First-principles data

Q: What does r2SCAN give for tetragonal MgMnCu$_4$Ga$_2$ (P4/mmm, tetragonal)?
A: The magnetisation μ$_{0M}$ is 0.44 T and the spin polarisation at the Fermi level is -2 %.

Task: estimate the r2SCAN result for monoclinic Li$_2$YPuS$_4$ (P2/m, monoclinic).
Answer: magnetisation μ$_{0M}$ 0.35 T

Task: estimate the r2SCAN+U result for triclinic Rb$_2$UBrCl$_6$ (P1, triclinic).
Answer: magnetisation μ$_{0M}$ 0.028 T

Task: estimate the r2SCAN result for tetragonal SrLa$_2$Mg (P4mm, tetragonal).
Answer: magnetisation μ$_{0M}$ 0.043 T and spin polarisation at the Fermi level -21 %

Q: What does r2SCAN+rVV10 give for trigonal TlPbRuCl$_6$ (P$\bar{3}$1c, trigonal)?
A: The magnetisation μ$_{0M}$ is 0.044 T.

Task: estimate the r2SCAN result for monoclinic TlCuGaF$_6$ (C2, monoclinic).
Answer: magnetisation μ$_{0M}$ 0.080 T

Task: estimate the r2SCAN+U result for monoclinic CaAgNiF$_6$ (C2/c, monoclinic).
Answer: magnetisation μ$_{0M}$ 0.095 T

Q: What does r2SCAN give for monoclinic CaLa$_3$Rh$_2$ (C2/m, monoclinic)?
A: The magnetisation μ$_{0M}$ is 0.027 T and the spin polarisation at the Fermi level is 7 %.

Task: estimate the r2SCAN+U result for Ni2FeSnO6 (R3).
Answer: magnetisation μ$_{0M}$ 0.23 T and spin polarisation at the Fermi level -100 %

Task: estimate the r2SCAN result for cubic Ba$_2$LaIrO$_6$ (Fm$\bar{3}$m, cubic).
Answer: magnetisation μ$_{0M}$ 0.15 T and spin polarisation at the Fermi level -100 %

Q: What does r2SCAN+U give for monoclinic Ba$_3$Cr$_2$O$_8$ (C2, monoclinic)?
A: The magnetisation μ$_{0M}$ is 0.11 T.

Task: estimate the r2SCAN result for orthorhombic SrScNi$_{10}$ (Pmmm, orthorhombic).
Answer: magnetisation μ$_{0M}$ 0.33 T and spin polarisation at the Fermi level -61 %

Q: What does r2SCAN+rVV10 give for monoclinic Co$_2$MnNb$_4$Se$_{12}$ (C2/m, monoclinic)?
A: The magnetisation μ$_{0M}$ is 0.006 T and the spin polarisation at the Fermi level is -50 %.

Q: What does r2SCAN give for monoclinic Ce$_2$NpTaN$_6$ (P2$_1$/c, monoclinic)?
A: The magnetisation μ$_{0M}$ is 0.17 T and the spin polarisation at the Fermi level is 100 %.

Task: estimate the r2SCAN+rVV10 result for monoclinic UZrS$_4$ (C2/m, monoclinic).
Answer: magnetisation μ$_{0M}$ 0.15 T and spin polarisation at the Fermi level 100 %

Q: What does r2SCAN+U give for Sr4NiCoFe2O12 (Cm)?
A: The magnetisation μ$_{0M}$ is 0.57 T and the spin polarisation at the Fermi level is 30 %.

Q: What does r2SCAN give for YMn4B (P6/mmm)?
A: The magnetisation μ$_{0M}$ is 0.65 T and the spin polarisation at the Fermi level is -53 %.

Task: estimate the r2SCAN+U result for tetragonal CaMnFeF$_6$ (P4$_2$nm, tetragonal).
Answer: magnetisation μ$_{0M}$ 0.095 T

Task: estimate the r2SCAN+U result for rhombohedral NaLi$_2$CrF$_6$ (R3, rhombohedral).
Answer: magnetisation μ$_{0M}$ 0.32 T

Q: What does r2SCAN+U give for orthorhombic Cr$_2$ZrO$_7$ (Pnnm, orthorhombic)?
A: The magnetisation μ$_{0M}$ is 0.13 T and the spin polarisation at the Fermi level is 100 %.

Task: estimate the r2SCAN+U result for trigonal CaUNbO$_6$ (P$\bar{3}$1c, trigonal).
Answer: magnetisation μ$_{0M}$ 0.090 T

Q: What does r2SCAN give for monoclinic Ba$_8$MgAg$_2$ (Cm, monoclinic)?
A: The magnetisation μ$_{0M}$ is 0.005 T and the spin polarisation at the Fermi level is -14 %.

Q: What does r2SCAN+rVV10 give for Tl2U2Se5 (Cmce)?
A: The magnetisation μ$_{0M}$ is 0.19 T.

Q: What does r2SCAN+U give for monoclinic LiSr$_3$MoO$_6$ (C2/c, monoclinic)?
A: The magnetisation μ$_{0M}$ is 0.077 T.

Task: estimate the r2SCAN+U result for PbUNbO6 (P-31c).
Answer: magnetisation μ$_{0M}$ 0.083 T

Q: What does r2SCAN give for hexagonal YFe$_3$Si$_2$ (P6$_3$/mmc, hexagonal)?
A: The magnetisation μ$_{0M}$ is 0.76 T and the spin polarisation at the Fermi level is -4 %.

Q: What does r2SCAN give for Fe5Co6Zn (Immm)?
A: The magnetisation μ$_{0M}$ is 2.05 T and the spin polarisation at the Fermi level is 85 %.

Q: What does r2SCAN+U give for monoclinic Cu$_3$SnBr$_2$F$_6$ (C2/m, monoclinic)?
A: The magnetisation μ$_{0M}$ is 0.050 T and the spin polarisation at the Fermi level is -82 %.

Q: What does r2SCAN give for LiPuBe2H8 (P-3)?
A: The magnetisation μ$_{0M}$ is 0.53 T and the spin polarisation at the Fermi level is 100 %.

Q: What does r2SCAN give for tetragonal Ce$_4$PaO$_{10}$ (I4/mmm, tetragonal)?
A: The magnetisation μ$_{0M}$ is 0.057 T and the spin polarisation at the Fermi level is 100 %.

Q: What does r2SCAN+rVV10 give for monoclinic K$_2$PuS$_3$ (C2/m, monoclinic)?
A: The magnetisation μ$_{0M}$ is 0.29 T.

Q: What does r2SCAN give for orthorhombic Rh$_3$B (Imm2, orthorhombic)?
A: The magnetisation μ$_{0M}$ is 0.20 T and the spin polarisation at the Fermi level is 2 %.